Calculated properties

* ZrTiNi4 (space group No. 216): r2SCAN meta-GGA energy above the convex hull 94 meV per atom, atomisation energy per atom 5.20 eV/atom, N(E_F) 1.04 per eV per atom, bare linear specific-heat coefficient γ_b 14.70 mJ/(mol K²), mass density 7.95 g/cm³
* BaSrAl2 (space group No. 38): r2SCAN meta-GGA energy above the convex hull 69 meV per atom, atomisation energy per atom 2.95 eV/atom, N(E_F) 0.97 per eV per atom, bare linear specific-heat coefficient γ_b 9.16 mJ/(mol K²), mass density 3.18 g/cm³
* Ba4AmO5 (space group No. 79): r2SCAN meta-GGA energy above the convex hull 22 meV per atom, atomisation energy per atom 5.21 eV/atom, N(E_F) 0.17 per eV per atom, bare linear specific-heat coefficient γ_b 4.0 mJ/(mol K²), mass density 7.13 g/cm³, formation energy E_f calculated with spin–orbit coupling (SOC) -2.754 eV/atom
* Ba3Ga3Si (space group No. 44): r2SCAN meta-GGA energy above the convex hull 28 meV per atom, atomisation energy per atom 3.27 eV/atom, N(E_F) 0.47 per eV per atom, bare linear specific-heat coefficient γ_b 7.77 mJ/(mol K²), mass density 4.82 g/cm³
* LiAuPo (space group No. 216): r2SCAN meta-GGA energy above the convex hull 9 meV per atom, atomisation energy per atom 2.89 eV/atom, N(E_F) 0.10 per eV per atom, bare linear specific-heat coefficient γ_b 0.69 mJ/(mol K²), mass density 9.41 g/cm³, formation energy E_f calculated with spin–orbit coupling (SOC) -0.454 eV/atom
* HfSiP (space group No. 129): r2SCAN meta-GGA energy above the convex hull 139 meV per atom, atomisation energy per atom 5.62 eV/atom, N(E_F) 0.29 per eV per atom, bare linear specific-heat coefficient γ_b 2.04 mJ/(mol K²), mass density 7.88 g/cm³, formation energy E_f calculated with spin–orbit coupling (SOC) -0.817 eV/atom
* La2MnIr4P3 (space group No. 115): r2SCAN meta-GGA energy above the convex hull 60 meV per atom, atomisation energy per atom 6.00 eV/atom, N(E_F) 0.47 per eV per atom, bare linear specific-heat coefficient γ_b 11.0 mJ/(mol K²), mass density 11.56 g/cm³, formation energy E_f calculated with spin–orbit coupling (SOC) -1.009 eV/atom
* Pd4Pt3 (space group No. 12): r2SCAN meta-GGA energy above the convex hull 78 meV per atom, atomisation energy per atom 4.74 eV/atom, N(E_F) 1.32 per eV per atom, bare linear specific-heat coefficient γ_b 21.70 mJ/(mol K²), mass density 15.57 g/cm³, formation energy E_f calculated with spin–orbit coupling (SOC) 0.037 eV/atom